r2SCAN predicts that Ra8C3P3 [R-3m, No. 166] has a conventional cell volume (hexagonal axes) of 2008 Å³, a number of formula units Z of 3 and a volume per atom of 47.81 Å³.